BaGe7N10 (Pc) was studied in r²SCAN, where its V/N equals 14 Å3/atom.
InGa2Al10Sb11As2 (C2) was studied in r²SCAN, where its V/N equals 29 Å3/atom.
Within r²SCAN+rVV10, a P21212 Pd7Se4(010)/P63/mcm Ti5Si3(10-10) stack is found to have a W_sep of 4.18 J m⁻², a minimum distance across the interface d_min of 2.29 angstrom and a contact potential of 1.51 eV.
Within HSE06, p-type carriers in TmCuGe (P63/mmc) is found to have a Seebeck coefficient S at T = 300 K and doping concentration 1e+18 cm⁻³ of -11 μV K⁻¹, a Seebeck coefficient S at T = 300 K and doping concentration 1e+19 cm⁻³ of -11 μV K⁻¹, a Seebeck coefficient S at T = 300 K and doping concentration 1e+20 cm⁻³ of -11 μV K⁻¹ and a Seebeck coefficient S at T = 300 K and doping concentration 1e+21 cm⁻³ of -8 μV K⁻¹.